Task: estimate the HSE06 result for a vacant P site (VP) in AgPS (Pnma, No. 62).
Answer: (+/0) thermodynamic transition level above the valence band edge 0.50 eV, (+/0) thermodynamic transition level below the conduction band edge 0.39 eV, (0/−) thermodynamic transition level above the valence band edge 0.71 eV and (0/−) thermodynamic transition level below the conduction band edge 0.18 eV

Task: estimate the HSE06 result for Cu at an interstitial site (Cu(i)) in a-La2O3 (site average) (remark: this method failed its lab check; a learned potential made the glass).
Answer: (3+/2+) thermodynamic transition level above the valence band edge 0.72 eV, (3+/2+) thermodynamic transition level below the conduction band edge 4.03 eV, (2+/+) thermodynamic transition level above the valence band edge 1.52 eV, (2+/+) thermodynamic transition level below the conduction band edge 3.22 eV, (+/0) thermodynamic transition level above the valence band edge 4.09 eV and (+/0) thermodynamic transition level below the conduction band edge 0.66 eV

Task: estimate the HSE06 result for an Y-for-Ge substitution paired with H at an interstitial site (Y(Ge)–H(i)) in α-quartz germanium dioxide (remark: the host may rearrange around Y_Ge–H_i(-2); at or just beyond a band edge in HSE06).
Answer: (0/2−) thermodynamic transition level above the valence band edge 5.46 eV and (0/2−) thermodynamic transition level below the conduction band edge 0.01 eV

Task: estimate the HSE06 result for Mg on Hf's site next to Si on Hf's site in monoclinic HfO2 (P21/c) (remark: the host may rearrange around Mg_Hf–Si_Hf(0)).
Answer: (0/2−) thermodynamic transition level above the valence band edge 1.63 eV and (0/2−) thermodynamic transition level below the conduction band edge 4.06 eV